Calculations on AgCuCl6 in P312 with vdW-DF2 yield a unit cell volume of 186.8 Å³, a number of atoms in the cell of 8 and a volume per atom of 23.35 Å³.

Calculations on CdNi2Tb2 in #127 with r²SCAN yield a unit cell volume (Z = 2) of 197.1 Å³.

With PBEsol, we obtain for 4H-ZnS a unit cell volume of 153.7 Å³, a number of atoms in the cell of 8 and a volume per atom of 19.22 Å³.

Calculations on Ti4Nb4Mo4Co3Cu in P-43m with PBEsol yield a unit cell volume (16 atoms) of 234.5 Å³.

With PET-MAD-S 1.6 (machine-learned potential), we obtain for AuInAt4 in I-4 a unit cell volume (12 atoms) of 508.6 Å³.

Calculations on InGeGaSe3 in Fmm2 with PET-MAD-S 1.6 (machine-learned potential) yield a unit cell volume of 553.5 Å³ and a number of atoms in the cell of 24.

With PBEsol, we obtain for Al3Cu2La in #191 a unit cell volume (Z = 1) of 103.7 Å³ and a volume per atom of 17.29 Å³.

With PBEsol, we obtain for AlPtAuMg in #216 a unit cell volume (Z = 4) of 248.6 Å³.